Calculated properties

tetragonal In2GeS in I-42d, hole carriers | HSE06 + SOC | Seebeck coefficient at 300 K (doping 1e+18 per cm³): 615 μV/K | Seebeck coefficient at 300 K (doping 1e+19 per cm³): 419 μV/K | Seebeck coefficient at 300 K (doping 1e+20 per cm³): 241 μV/K | Seebeck coefficient at 300 K (doping 1e+21 per cm³): 99 μV/K
tetragonal Na2CaP4O12 in P4/nbm, conduction-band electrons | r2SCAN + SOC | Seebeck coefficient at 300 K (doping 1e+18 per cm³): -408 μV/K | Seebeck coefficient at 300 K (doping 1e+19 per cm³): -217 μV/K | Seebeck coefficient at 300 K (doping 1e+20 per cm³): -70 μV/K
cubic HfAuIn in F-43m, conduction-band electrons | HSE06 + SOC | Seebeck coefficient at 300 K (doping 1e+18 per cm³): -486 μV/K | Seebeck coefficient at 300 K (doping 1e+19 per cm³): -291 μV/K | Seebeck coefficient at 300 K (doping 1e+20 per cm³): -118 μV/K | Seebeck coefficient at 300 K (doping 1e+21 per cm³): -32 μV/K
orthorhombic LiB6C in Amm2, conduction-band electrons | r2SCAN + SOC | Seebeck coefficient at 300 K (doping 1e+18 per cm³): -355 μV/K | Seebeck coefficient at 300 K (doping 1e+19 per cm³): -170 μV/K | Seebeck coefficient at 300 K (doping 1e+20 per cm³): -48 μV/K
δ′-NbN in P63/mmc, holes | r2SCAN + SOC (remark: The undoped crystal's own electrons and holes change the coefficient by 10 μV/K or more up to 10²¹ per cm³ at 300 K, up to 10²¹ at 600 K and up to 10²¹ at 900 K, and the second set's often at heavier doping and lower temperature too. Those values hang on the overlap, and on giving electrons and holes the same relaxation time. r2SCAN can close a real gap. HSE06 gives these bands no gap) | Seebeck coefficient at 300 K (doping 1e+18 per cm³): 6 μV/K | Seebeck coefficient at 300 K (doping 1e+19 per cm³): 6 μV/K | Seebeck coefficient at 300 K (doping 1e+20 per cm³): 6 μV/K | Seebeck coefficient at 300 K (doping 1e+21 per cm³): 7 μV/K
cubic Ru2VGa in Fm-3m, conduction-band electrons | HSE06 + SOC | Seebeck coefficient at 300 K (doping 1e+18 per cm³): -35 μV/K | Seebeck coefficient at 300 K (doping 1e+19 per cm³): -61 μV/K | Seebeck coefficient at 300 K (doping 1e+20 per cm³): -100 μV/K | Seebeck coefficient at 300 K (doping 1e+21 per cm³): -26 μV/K
monoclinic Au3SnP7 in P21/m, conduction-band electrons | HSE06 + SOC | Seebeck coefficient at 300 K (doping 1e+18 per cm³): -419 μV/K | Seebeck coefficient at 300 K (doping 1e+19 per cm³): -224 μV/K | Seebeck coefficient at 300 K (doping 1e+20 per cm³): -65 μV/K | Seebeck coefficient at 300 K (doping 1e+21 per cm³): -34 μV/K
KAg2PS4 in I-42m, electrons | HSE06 + SOC | Seebeck coefficient at 300 K (doping 1e+18 per cm³): -322 μV/K | Seebeck coefficient at 300 K (doping 1e+19 per cm³): -143 μV/K | Seebeck coefficient at 300 K (doping 1e+20 per cm³): -38 μV/K
cubic Pb3SnTe4 in Pm-3m, conduction-band electrons | r2SCAN + SOC (remark: The undoped crystal's own electrons and holes change the coefficient by 10 μV/K or more up to 10¹⁹ per cm³ at 300 K, up to 10¹⁹ at 600 K and up to 10²⁰ at 900 K, and the second set's often at heavier doping and lower temperature too. Those values hang on the overlap, and on giving electrons and holes the same relaxation time. r2SCAN can close a real gap. HSE06 gives these bands no gap) | Seebeck coefficient at 300 K (doping 1e+18 per cm³): -5 μV/K | Seebeck coefficient at 300 K (doping 1e+19 per cm³): -56 μV/K | Seebeck coefficient at 300 K (doping 1e+20 per cm³): -55 μV/K
rhombohedral Bi2ZnPdO6 in R3, hole carriers | r2SCAN + SOC (remark: The undoped crystal's own electrons and holes change the coefficient by 10 μV/K or more up to 10¹⁸ per cm³ at 600 K and up to 10¹⁹ at 900 K, and the second set's often at heavier doping and lower temperature too. Those values, of which some even have their sign reversed, hang on the gap, and on giving electrons and holes the same relaxation time. r2SCAN usually makes a gap too narrow. HSE06 gives these bands a gap of 1.74 eV) | Seebeck coefficient at 300 K (doping 1e+18 per cm³): 720 μV/K | Seebeck coefficient at 300 K (doping 1e+19 per cm³): 523 μV/K | Seebeck coefficient at 300 K (doping 1e+20 per cm³): 330 μV/K | Seebeck coefficient at 300 K (doping 1e+21 per cm³): 160 μV/K
PbTi(PO4)2 in C2/c, electrons | HSE06 + SOC | Seebeck coefficient at 300 K (doping 1e+18 per cm³): -718 μV/K | Seebeck coefficient at 300 K (doping 1e+19 per cm³): -520 μV/K | Seebeck coefficient at 300 K (doping 1e+20 per cm³): -322 μV/K | Seebeck coefficient at 300 K (doping 1e+21 per cm³): -132 μV/K
body-centered cubic Ag3PO4, hole carriers | HSE06 + SOC | Seebeck coefficient at 300 K (doping 1e+18 per cm³): 642 μV/K | Seebeck coefficient at 300 K (doping 1e+19 per cm³): 444 μV/K | Seebeck coefficient at 300 K (doping 1e+20 per cm³): 252 μV/K | Seebeck coefficient at 300 K (doping 1e+21 per cm³): 102 μV/K
monoclinic CaV2O6 in C2/m, hole carriers | HSE06 + SOC | Seebeck coefficient at 300 K (doping 1e+18 per cm³): 761 μV/K | Seebeck coefficient at 300 K (doping 1e+19 per cm³): 562 μV/K | Seebeck coefficient at 300 K (doping 1e+20 per cm³): 364 μV/K | Seebeck coefficient at 300 K (doping 1e+21 per cm³): 169 μV/K
monoclinic Rb2TeSe4 in C2/m, conduction-band electrons | r2SCAN + SOC (remark: The undoped crystal's own electrons and holes change the coefficient by 10 μV/K or more up to 10¹⁸ per cm³ at 900 K, and the second set's often at heavier doping and lower temperature too. Those values hang on the gap, and on giving electrons and holes the same relaxation time. r2SCAN usually makes a gap too narrow. HSE06 gives these bands a gap of 1.62 eV) | Seebeck coefficient at 300 K (doping 1e+18 per cm³): -538 μV/K | Seebeck coefficient at 300 K (doping 1e+19 per cm³): -340 μV/K | Seebeck coefficient at 300 K (doping 1e+20 per cm³): -155 μV/K | Seebeck coefficient at 300 K (doping 1e+21 per cm³): -57 μV/K
triclinic Sr(PF6)F in P-1, conduction-band electrons | HSE06 + SOC | Seebeck coefficient at 300 K (doping 1e+18 per cm³): -426 μV/K | Seebeck coefficient at 300 K (doping 1e+19 per cm³): -234 μV/K | Seebeck coefficient at 300 K (doping 1e+20 per cm³): -80 μV/K
tetragonal Na3PS4, hole carriers | HSE06 + SOC | Seebeck coefficient at 300 K (doping 1e+18 per cm³): 588 μV/K | Seebeck coefficient at 300 K (doping 1e+19 per cm³): 392 μV/K | Seebeck coefficient at 300 K (doping 1e+20 per cm³): 211 μV/K | Seebeck coefficient at 300 K (doping 1e+21 per cm³): 81 μV/K
Hf2ZrSe6 in C2/m, holes | HSE06 + SOC | Seebeck coefficient at 300 K (doping 1e+18 per cm³): 393 μV/K | Seebeck coefficient at 300 K (doping 1e+19 per cm³): 207 μV/K | Seebeck coefficient at 300 K (doping 1e+20 per cm³): 89 μV/K | Seebeck coefficient at 300 K (doping 1e+21 per cm³): 29 μV/K
Ba3Ca2Si2N6 in C2/c, electrons | HSE06 + SOC | Seebeck coefficient at 300 K (doping 1e+18 per cm³): -417 μV/K | Seebeck coefficient at 300 K (doping 1e+19 per cm³): -226 μV/K | Seebeck coefficient at 300 K (doping 1e+20 per cm³): -77 μV/K
tetragonal Cu2ZnGeTe4 in I-42m, hole carriers | r2SCAN + SOC (remark: The undoped crystal's own electrons and holes change the coefficient by 10 μV/K or more up to 10²⁰ per cm³ at 300 K, up to 10²⁰ at 600 K and up to 10²⁰ at 900 K, and the second set's often at heavier doping and lower temperature too. Those values, of which some even have their sign reversed, hang on the overlap, and on giving electrons and holes the same relaxation time. r2SCAN can close a real gap. HSE06 gives these bands a gap of 0.22 eV) | Seebeck coefficient at 300 K (doping 1e+18 per cm³): -5 μV/K | Seebeck coefficient at 300 K (doping 1e+19 per cm³): -3 μV/K | Seebeck coefficient at 300 K (doping 1e+20 per cm³): 19 μV/K | Seebeck coefficient at 300 K (doping 1e+21 per cm³): 34 μV/K
monoclinic Bi2MgPtO6 in P21/c, hole carriers | HSE06 + SOC | Seebeck coefficient at 300 K (doping 1e+18 per cm³): 604 μV/K | Seebeck coefficient at 300 K (doping 1e+19 per cm³): 407 μV/K | Seebeck coefficient at 300 K (doping 1e+20 per cm³): 220 μV/K | Seebeck coefficient at 300 K (doping 1e+21 per cm³): 89 μV/K
orthorhombic LiCl·H2O in Cmcm, conduction-band electrons | r2SCAN + SOC | Seebeck coefficient at 300 K (doping 1e+18 per cm³): -398 μV/K | Seebeck coefficient at 300 K (doping 1e+19 per cm³): -208 μV/K | Seebeck coefficient at 300 K (doping 1e+20 per cm³): -66 μV/K
orthorhombic AgInTeSe in I212121, conduction-band electrons | r2SCAN + SOC (remark: The undoped crystal's own electrons and holes change the coefficient by 10 μV/K or more up to 10¹⁸ per cm³ at 900 K, and the second set's often at heavier doping and lower temperature too. Those values hang on the gap, and on giving electrons and holes the same relaxation time. r2SCAN usually makes a gap too narrow. HSE06 gives these bands a gap of 0.81 eV) | Seebeck coefficient at 300 K (doping 1e+18 per cm³): -157 μV/K | Seebeck coefficient at 300 K (doping 1e+19 per cm³): -53 μV/K
rhombohedral AgRhSe2 in R-3m, hole carriers | HSE06 + SOC | Seebeck coefficient at 300 K (doping 1e+18 per cm³): 496 μV/K | Seebeck coefficient at 300 K (doping 1e+19 per cm³): 301 μV/K | Seebeck coefficient at 300 K (doping 1e+20 per cm³): 132 μV/K | Seebeck coefficient at 300 K (doping 1e+21 per cm³): 47 μV/K
orthorhombic Sr2SnSeS3 in Ama2, hole carriers | HSE06 + SOC | Seebeck coefficient at 300 K (doping 1e+18 per cm³): 582 μV/K | Seebeck coefficient at 300 K (doping 1e+19 per cm³): 385 μV/K | Seebeck coefficient at 300 K (doping 1e+20 per cm³): 197 μV/K | Seebeck coefficient at 300 K (doping 1e+21 per cm³): 65 μV/K